According to r²SCAN, the titanium gallium carbide Ti6Ga2C (P4/mmm) has a unit cell volume of 135.9 Å³ and a number of formula units Z of 1. According to r²SCAN, Cu2 S2 Se2 Si1 Zn1 (C2) has a unit cell volume (Z = 2) of 310.8 Å³. At the r2SCANh level, BaAg2O2 (I41/amd) shows a unit cell volume of 369.6 Å³ and a number of atoms in the cell of 20. According to PBEsol, the gallium bismuth tantalum oxide GaBiTa2O8 (Cm) has a cell volume (Z = 2) of 301.8 Å³. According to r²SCAN, ordered PbSe0.5Te0.5 (Pmmn) has a volume of the conventional unit cell of 257.3 Å³ and a number of atoms in the cell of 8. At the SevenNet-0+D3(BJ) (machine-learned potential) level, Hf1 La1 O6 Sb1 (P312) shows a unit cell volume of 129.3 Å³ and a number of formula units Z of 1. According to HISS, the zirconium hafnium nitride Zr2HfN3 (Immm) has a cell volume (12 atoms) of 140.4 Å³. At the r2SCAN+rVV10 level, SeS7 (P-1) shows a conventional cell volume of 422.9 Å³ and a number of formula units Z of 2. According to r²SCAN, the aluminum niobium oxide AlNbO4 (C2/m) has a unit cell volume (Z = 8) of 565.0 Å³. At the r²SCAN level, Pb4Ge3Sn (Cmm2) shows a unit cell volume of 535.6 Å³, a number of formula units Z of 2 and a volume per atom of 33.47 Å³. According to PBE+U, EuAg6In6 (Immm) has a conventional cell volume (Z = 2) of 574.9 Å³. According to r²SCAN, the indium zirconium nitride InZr2N3 (R-3m) has a unit cell volume (hexagonal axes) of 261.7 Å³ and a number of formula units Z of 3. According to HISS, Cd3 In3 P3 S2 Se1 (Cm) has a conventional cell volume (24 atoms) of 615.6 Å³. At the HISS level, the Co-Sn compound CoSn4 (P4/nbm) shows a unit cell volume (Z = 2) of 217.0 Å³ and a volume per atom of 21.70 Å³. According to r²SCAN, the Ni-Zn-Ga compound Ni5ZnGa2 (I4/mmm) has a cell volume of 182.7 Å³, a number of formula units Z of 2 and a volume per atom of 11.42 Å³. According to r²SCAN, NbGe3 (P42/mnm) has a unit cell volume (16 atoms) of 326.9 Å³ and a volume per atom of 20.43 Å³.